crystal	space group	method	result
antiperovskite manganese copper nitride	No. 221	r2SCAN + SOC	spin magnetisation 2.04 T
Li5Tl2	R-3m	DFT-r2SCAN	worst-axis resistivity scaling figure of merit ρ0 × λ 13.9 ×10⁻¹⁶ Ω m²